Simulation summary

At the r2SCAN level, Zr2TiRu3As3 (Amm2, #38) shows a ρ of 8.79 g/cm³, a decomposition energy ΔEd (compound minus competing phases) of 11 meV per atom, an atomization energy per atom of 5.73 eV/atom and a total density of states (TDOS) at EF of 0.60 per eV per atom.
At the PBE+D3 level, a neutral Zn vacancy (site 3 of 5) in Mg2Zn5O7 (R3m) (42-atom cell) shows a total spin moment ms of the cell of 1.978 μB and a maximum site-projected spin moment of 0.355 μB.
At the HSEsol level, chalcopyrite CdGeP2 shows a total magnetic moment per atom of 0.00 μ_B/atom.
According to r2SCAN, LaRhGa3 (Cmcm, #63) has a r2SCAN resistivity of a square wire of width 8 nm at 300 K of 49.6 uOhm cm.
At the r2SCAN level, Cs3Au3Bi2 (R-3m, #166) shows a computed band gap of 1.40 eV.
According to PBE, Cs4TlIn2 (I4/m) (no spin) has a volume per atom of 61.1 Å³/atom.
At the r2SCAN+rVV10 level, LiThI4 (P-1, #2) shows an E_form of -1.35 eV/atom.
According to anisotropic Eliashberg theory in r2SCAN, PtZnGe (R-3m, #166) has a superconducting transition temperature from anisotropic Eliashberg theory with the r2SCAN functional of 0.8 K.
At the r2SCAN level, VZr2N3 (I4/mmm) (remark: not the ground state) shows an average DOS within approximately ±0.2 eV of the Fermi level of 0.324 states/eV per atom, a spin polarisation near the Fermi level of 31.83 % and a maximum site-projected spin moment of 1.863 μB.
At the PW91 level, beta-Sn (I41/amd, #141) (at 4 GPa) shows a basal-plane ρλ of 7.847 10⁻¹⁶ Ω m² and a c-axis resistivity scaling figure of merit (ρ0λ) of 9.355 10⁻¹⁶ Ω m².
According to r2SCAN+rVV10, BiCuI4 (Imma, #74) (remark: the crystal is unstable) has a ΔE_rxn for decomposition yielding solid iodine of 0.04 eV per I atom.
According to r2SCAN+rVV10, ScTe (Fm-3m, #225) has an E_form of -1.29 eV/atom.